Zr6MoZn intermetallic (space group I4/mmm) by r2SCAN → shear modulus of elasticity 46.0 GPa, Young's modulus 121 GPa, Poisson's ratio ν 0.31, density ρ 7.06 g/cm3, bulk modulus −V(∂P/∂V) 107 GPa, AU 0.21
manganese cobalt silicide (Mn3Co4Si) (space group I4/mmm) by r2SCAN → formation energy per atom -0.3 eV/atom